Compound & Space group & Functional & Remark & Result \\
\hline
TiNiZn3 & Pm-3m, #221 & r²SCAN & - & median-to-maximum ratio of the plasma frequencies along the three principal axes 1; flat-surface solar absorptance 44 %; visible light transmittance of a film 200 nm thick 0.00 %; LSPR quality factor −ε′/ε″ (λ = 555 nm) 0.00; reflectance at 555 nm 50 %; polarised reflectance contrast ΔR at 555 nm 0 points \\
Sn4As2Te & R-3m, #166 & r²SCAN & - & median-to-maximum ratio of the plasma frequencies along the three principal axes 0.96; flat-surface solar absorptance 25 %; visible light transmittance of a film 10 nm thick 11 %; LSPR quality factor −ε′/ε″ (λ = 350 nm) 1.87; reflectance at 350 nm 78 %; polarised reflectance contrast ΔR at 350 nm 3 points \\
CaAgAs & P-62m, #189 & r²SCAN & only rough, in a semimetal & median-to-maximum ratio of the plasma frequencies along the three principal axes 0.58 \\
Cu14Zn9Si3 & R3m, #160 & r²SCAN & - & median-to-maximum ratio of the plasma frequencies along the three principal axes 0.96; flat-surface solar absorptance 32 %; visible light transmittance of a film 10 nm thick 16 %; LSPR quality factor −ε′/ε″ (λ = 633 nm) 0.39; reflectance at 633 nm 67 %; polarised reflectance contrast ΔR at 633 nm 6 points \\